First-principles data

formula  symmetry  method  remark  result
cubic WRu$_2$Ga  Fm$\bar{3}$m, no. 225  LDA  -  cell volume (Z = 4) 220.3 Å³
monoclinic Sc$_3$Ti$_2$N$_4$  C2/m, no. 12  PBEsol  -  unit cell volume 207.9 Å³; number of formula units Z 2
orthorhombic TaMnFe  Imma, no. 74  PBEsol  -  volume of the conventional unit cell (Z = 4) 149.5 Å³
NiAs-type palladium antimonide  -  SevenNet-0 (machine-learned potential)  -  conventional cell volume 84.38 Å³; number of formula units Z 2
RuNiAl3  I4mm  r2SCAN  -  volume of the conventional unit cell 130.5 Å³; number of atoms in the cell 10; volume per atom 13.05 Å³
rhombohedral CdTa$_{27}$WSi$_8$N$_{40}$  R3m, no. 160  r2SCAN  -  unit-cell volume (hexagonal axes, 231 atoms) 2543 Å³
L10 CoNi  P4/mmm  PBEsol  -  unit cell volume 20.77 Å³; number of atoms in the cell 2
orthorhombic PtNi$_3$  Cmmm, no. 65  PET-OMat-S (machine-learned potential)  -  cell volume V 97.49 Å³; number of formula units Z 2
ZrAuZn  P63/mmc  r²SCAN-L  -  volume of the conventional unit cell (Z = 2) 106.8 Å³
monoclinic LiAg$_3$Ir$_2$O$_6$  C2/m, no. 12  PBE  -  cell volume V 314.1 Å³; number of formula units Z 2
orthorhombic KRuO$_3$  Cmcm, no. 63  r2SCAN  -  volume of the conventional unit cell 267.6 Å³; number of formula units Z 4; volume per atom 13.38 Å³
hexagonal Cs$_4$Ta$_7$Se$_{14}$  P$\bar{6}$, no. 174  r2SCAN  -  unit cell volume 1369 Å³; number of atoms in the cell 50; volume per atom 27.38 Å³
ZrV2Mn3  P4/mmm  r2SCAN  -  cell volume 91.98 Å³; number of atoms in the cell 6
tetragonal CsLiCdTe$_2$  I$\bar{4}$m2, no. 119  MS-PBEl  -  unit cell volume 359.4 Å³; number of formula units Z 2; volume per atom 35.94 Å³
tetragonal V$_2$Fe$_3$Al  P4/mmm, no. 123  PET-OMat-S (machine-learned potential)  -  unit-cell volume (6 atoms) 70.62 Å³
B2 VFe  -  SCAN  doubtful  unit cell volume (2 atoms) 25.19 Å³; volume per atom 12.59 Å³
LaBiOSe2  P4/nmm  PBEsol  -  unit cell volume (Z = 2) 244.7 Å³
tetragonal Mn$_2$ZrS$_4$  P4$_1$22, no. 91  r2SCAN  -  volume of the conventional unit cell (28 atoms) 586.0 Å³
monoclinic TeSe$_5$  C2, no. 5  r2SCAN  -  volume of the unit cell (12 atoms) 363.0 Å³
trigonal Hf$_3$AuZn$_2$  P$\bar{3}$m1, no. 164  PBEsol  -  unit-cell volume 107.7 Å³; number of atoms in the cell 6
tetragonal PdPb$_2$  I4/mcm, no. 140  BLYP  -  unit cell volume 317.5 Å³; number of atoms in the cell 12; volume per atom 26.46 Å³
L12 MnNi$_3$  -  optB88-vdW  -  conventional cell volume 44.92 Å³; number of atoms in the cell 4
cubic copper tantalum telluride  P$\bar{4}$3m, no. 215  r2SCAN  -  unit cell volume 211.8 Å³; number of formula units Z 1; volume per atom 26.48 Å³
orthorhombic LaPtAu  Pnma, no. 62  r²SCAN+rVV10  -  unit cell volume (Z = 4) 266.3 Å³